| Compound | Symmetry | Functional | Result |
|---|---|---|---|
| Ga$_{4}$SbAs$_{3}$ | P$\bar{4}$3m | SOGGA | cell volume V 190.6 Å³; number of formula units Z 1; volume per atom 23.82 Å³ |
| CaTiPt$_{2}$Ga | I$\bar{4}$m2 | HSE06 | conventional cell volume 191.8 Å³; number of atoms in the cell 10 |
| In$_{2}$AlP$_{2}$As | P3m1 | PET-OMAD-S (machine-learned potential) | cell volume (6 atoms) 147.2 Å³ |
| KNb$_{4}$O$_{5}$F | P4/mmm | WC | unit-cell volume (11 atoms) 143.6 Å³ |
| tungsten diarsenide | C2/m | PBE | cell volume (12 atoms) 208.1 Å³ |
| Na$_{4}$CuI$_{5}$ | Immm | r2SCAN | unit cell volume 625.6 Å³; number of atoms in the cell 20 |
| Be2Zn3SeTe4 | Imm2 | revPBE+D3 | unit cell volume (20 atoms) 490.1 Å³ |
| BaAlAu$_{2}$Zn | I$\bar{4}$m2 | HSE12s+SOC | volume of the unit cell 232.0 Å³; number of atoms in the cell 10 |
| CdMgZnSSe$_{2}$ | Cc | r2SCAN | conventional cell volume (24 atoms) 592.1 Å³ |
| SbB$_{2}$N$_{3}$ | Amm2 | rev-vdW-DF2 | volume of the unit cell (24 atoms) 256.8 Å³ |
| KAu$_{3}$Te$_{2}$ | P$\bar{3}$m1 | r2SCAN+rVV10 | volume of the conventional unit cell (Z = 1) 187.0 Å³ |
| GaAl$_{4}$BAs$_{6}$ | Cm | GFN1-xTB (tight binding) | unit cell volume 490.3 Å³; number of formula units Z 2 |
| Sm$_{3}$Rh | Pnma | PBE | cell volume (16 atoms) 457.9 Å³; volume per atom 28.62 Å³ |
| Lu2CdO4 | Fd-3m | r2SCAN | volume of the conventional unit cell 818.7 Å³; number of atoms in the cell 56; volume per atom 14.62 Å³ |
| 1T-zirconium disulphide | P$\bar{3}$m1 | r2SCAN+D4 | cell volume 69.60 Å³; number of formula units Z 1 |
| Bi$_{2}$GeTe$_{4}$ | R$\bar{3}$m | rev-vdW-DF2 | unit cell volume (hexagonal axes, Z = 3) 695.5 Å³ |
| Ba$_{10}$V$_{6}$O$_{25}$ | P$\bar{6}$ | r2SCAN | unit cell volume 749.1 Å³; number of formula units Z 1 |
| Ba$_{3}$Sc$_{4}$O$_{9}$ | R$\bar{3}$m | r2SCAN | cell volume V (hexagonal axes, Z = 3) 691.2 Å³; volume per atom 14.40 Å³ |
| rock-salt barium monoselenide | Fm$\bar{3}$m | PET-OMat-S (machine-learned potential) | unit-cell volume (8 atoms) 299.1 Å³ |
| SrLuCuS$_{3}$ | Cmcm | r2SCAN | unit cell volume 505.2 Å³; number of atoms in the cell 24; volume per atom 21.05 Å³ |
| ScAu$_{2}$Sn | I4/mmm | PBEsol | volume of the conventional unit cell 153.3 Å³; number of atoms in the cell 8 |
| CuScSe$_{2}$ | I$\bar{4}$2d | LDA | conventional cell volume (16 atoms) 371.0 Å³ |
| In$_{3}$Ga$_{2}$AlP$_{6}$ | C2 | r2SCAN | unit cell volume (Z = 2) 550.1 Å³; volume per atom 22.92 Å³ |
| ZrTiTe$_{3}$ | P$\bar{3}$1c | r2SCAN+rVV10 | unit cell volume (20 atoms) 531.4 Å³; volume per atom 26.57 Å³ |
| CaBeP | P6$_{3}$/mmc | r2SCAN | unit cell volume (6 atoms) 101.9 Å³ |
| carbon bisulfide | Pbcn | rVV10 | unit cell volume 304.0 Å³; number of atoms in the cell 12 |
| Mg3VPt4 | I4/mmm | r2SCAN | unit cell volume (16 atoms) 246.9 Å³ |
| HfMoN | P3m1 | PBE | unit cell volume 41.70 Å³; number of atoms in the cell 3 |
| KLiY$_{2}$Ge$_{2}$S$_{6}$ | P2$_{1}$/m | r2SCAN+rVV10 | volume of the unit cell 568.1 Å³; number of atoms in the cell 24 |
| Y$_{2}$RuGe | Fm$\bar{3}$m | r2SCAN | cell volume V (16 atoms) 335.7 Å³ |
| Mg$_{2}$TeSe | R3m | HSE06+D3 | unit-cell volume (hexagonal axes) 341.3 Å³; number of formula units Z 3 |
| RbPt2HgTl | I-4m2 | r2SCAN | volume of the unit cell 252.5 Å³; number of atoms in the cell 10 |